DFT results

At the r2SCAN+rVV10 level, the barium hafnium selenide BaHfSe$_{3}$ (space group P$\bar{1}$) shows a shear modulus of 14.8 GPa, a Young's modulus of 39.4 GPa, a Poisson ratio of 0.33, a density of 6.48 g/cm³, a hydrostatic bulk modulus of 37.6 GPa and a universal anisotropy index of 7.4.
At the r2SCAN+U level, K2Fe(HPO4)(H2PO4)F2 (space group P21) shows a mean Bader basin volume (K) of 19.2 Å³, a mean Bader basin volume (Fe) of 7.4 Å³, a mean Bader basin volume (H) of 1.3 Å³, a mean Bader basin volume (P) of 2.8 Å³, a mean Bader basin volume (O) of 16.4 Å³ and a mean Bader basin volume (F) of 14.7 Å³.
At the DFT-HSE06 level, the Mg-Ir-Zn compound MgIrZn (space group I4mm) shows a computed band gap of 0.00 eV.
At the DFT-r2SCAN level, Be$_{2}$SiC$_{2}$ (space group P4$_{2}$/nmc) shows a bulk modulus of 199 GPa.
According to r2SCAN with HSE06 band edges, antisite Ge on the S sublattice in Mg$_{2}$GeS$_{4}$ (space group Pnma) (defect on 8d at 0.17, 0.52, 0.25, under the growth conditions where it forms most easily) has a formation energy with Fermi level at valence band top (charge +4) of -0.98 eV, a formation energy with Fermi level at valence band top (charge +3) of -1.03 eV, a formation energy with Fermi level at valence band top (charge +2) of -0.18 eV, a formation energy with Fermi level at valence band top (charge +1) of 1.21 eV, a formation energy with Fermi level at valence band top (charge 0) of 3.11 eV and a formation energy with Fermi level at valence band top (charge -1) of 5.66 eV.
According to PET-MAD-S 1.6+D3(BJ) (machine-learned potential), the gold niobium telluride Au$_{3}$NbTe$_{4}$ (space group P$\bar{4}$3m) (-1% biaxial strain parallel to (110)) has an energy relative to the unstrained cell of 1.164 meV/atom and a mean in-plane stress, positive in tension of -0.666 GPa.
According to DFT-r2SCAN, SrCaCuSF$_{3}$ (space group P4/nmm) has a bulk modulus of 78 GPa.
At the r2SCAN+rVV10 shifted to the HSE06 gap level, Pb3Se2S (space group Immm) shows a refractive index at 589 nm (along a) of 5.05, a refractive index at 589 nm (along b) of 5.06 and a refractive index at 589 nm (along c) of 4.98.
According to DFT-r2SCAN, Ni2Pt8Ga (space group C2/m) has a magnetic moment of 0.32 μB per atom.
At the DFT-r2SCAN level, chalcopyrite CuInTe$_{2}$ shows an elongation of the equilibrium shape of 1.14, a flatness of the equilibrium shape of 1, a share of the equilibrium shape on its main form of face of 50 %, a mean surface energy of the equilibrium shape of 0.37 J/m², a formation energy of a 5 nm particle of -0.274 eV per atom and a sphericity of the equilibrium shape of 0.92.
According to r2SCAN+U+rVV10, the barium cobalt chloride BaCo$_{2}$Cl$_{6}$ (space group C2/c) has a nearest neighbours (Co–Cl) of 2.22 Å and a nearest neighbours (Ba–Cl) of 3.05 Å.
According to r2SCANh, Cd$_{12}$Zn$_{4}$SeS$_{15}$ (space group R3m) has a computed band gap with spin-orbit coupling of 2.25 eV, a density of 4.71 g/cm³ and an energy above competing phases of 16 meV/atom.
At the DFT-r2SCAN level, SrLaGa (space group Cmcm) shows an elastic constant (C11) of 46.9 GPa, an elastic constant (C12) of 16.3 GPa, an elastic constant (C13) of 11.5 GPa, an elastic constant (C22) of 29.7 GPa, an elastic constant (C23) of 13.3 GPa and an elastic constant (C33) of 55.8 GPa.
At the r2SCAN with HSE06 band edges level, an interstitial Mo atom in corundum (Al$_{2}$O$_{3}$) shows a unpaired electrons (charge +5) of 1, a unpaired electrons (charge +4) of 2, a unpaired electrons (charge +3) of 3, a unpaired electrons (charge +2) of 2, a unpaired electrons (charge +1) of 1 and a unpaired electrons (charge 0) of 0.00.
At the DFT-r2SCAN level, the scandium iridium phosphide ScIr$_{5}$P (space group P4/mmm) shows a formation energy of -0.55 eV per atom.
At the DFT-r2SCAN level, B$_{2}$SeS$_{2}$ (space group I4$_{1}$md) shows a largest longitudinal e of 0.25 C/m², a largest longitudinal d of 1.9 pC/N, a largest shear d of 1.8 pC/N, a size of hydrostatic d of 1.6 pC/N, a largest longitudinal g of 32.6 mV m/N and a largest thickness coupling k2 of 0.8 %.